First-principles data

Crystal, Space group, Case, Theory, Remark, Result
tetragonal In₂SnZn₂, P4/mbm, -, r2SCAN, -, volume-normalized absorption cross section of a small nanosphere in water (400–700 nm) 4.1 μm²/μm³; volume-normalized absorption cross section of a small nanosphere in water (700–1350 nm) 1.0 μm²/μm³
austinite (calcium zinc arsenate hydroxide), -, holes, HSE06 with spin–orbit coupling, -, 600 K Seebeck coefficient when doped to 1e+18 carriers per cubic centimeter 753 μV K⁻¹; 600 K Seebeck coefficient when doped to 1e+19 carriers per cubic centimeter 554 μV K⁻¹; 600 K Seebeck coefficient when doped to 1e+20 carriers per cubic centimeter 356 μV K⁻¹; 600 K Seebeck coefficient when doped to 1e+21 carriers per cubic centimeter 155 μV K⁻¹
tetragonal ordered GaSb₀.₅P₀.₅, I4̄2d, "substitutional Si impurity at the Ga site (Si_Ga), in the growth that favours it most", r2SCAN with HSE06 band edges, further charges may be stable, formation energy for E_F in the middle of the band gap 0.74 eV
Sr4Si2O7F2, P21/c, -, r2SCAN, -, 44 component of the elastic stiffness tensor in Voigt notation 44.3 GPa; 55 component of the elastic stiffness tensor in Voigt notation 37.3 GPa; 66 component of the elastic stiffness tensor in Voigt notation 53.3 GPa; 15 component of the elastic stiffness tensor in Voigt notation 3.2 GPa; 25 component of the elastic stiffness tensor in Voigt notation -0.5 GPa; 35 component of the elastic stiffness tensor in Voigt notation 0.2 GPa
orthorhombic B₃V, Amm2, -, r2SCAN, "metallic, and in good metals electrons carry most of the heat", Pugh ratio (K/G) 1.18; compressional wave velocity 11.5 km s⁻¹; shear-wave speed c_s 7.23 km s⁻¹; average sound velocity 7.96 km s⁻¹; Debye temperature (Θ_D) 1212 K; minimum lattice thermal conductivity κ_min 3.8 W/m·K
TiVN2, I41/amd, "double counting: following, kelvin: 600", PBEsol+DMFT at 600 K, -, "percentage of magnetic-ion-derived states at the poorer edge of the DMFT gap E_g, reported as 0 if E_g is zero or set by a wide band 0.00 %"
monoclinic AuPd₃V₂, Cm, "double counting: fixed, bands: r2scan, kelvin: 600", r2SCAN+DMFT at 600 K with a fixed double counting, -, "percentage of magnetic-ion-derived states at the poorer edge of the DMFT gap E_g, reported as 0 if E_g is zero or set by a wide band 0.00 %"
MgAg2SiSSe3, Cm, -, WC, -, hole effective mass m_h* harmonically averaged over directions 0.743 m_0
La2Zn3Ge6, Cmcm, -, "Meep, on r2SCAN", -, wire-grid PER at 365 nm 37.3 dB; WGP transmittance at 365 nm 68 %
tetragonal AuBa₂CoN, P4/mmm, -, r2SCAN, -, log-log slope of magnetic moment versus volume 1.08; K 58.6 GPa
tetragonal FO₄Rb₃S, I4/mcm, -, r2SCAN, -, electron effective mass in the ab plane 0.47 m_0; electron effective mass along [001] 0.45 m_0
trigonal ordered CsScTe₀.₅Se₁.₅, P3m1, -, r2SCAN+rVV10, -, formation energy -1.76 eV atom⁻¹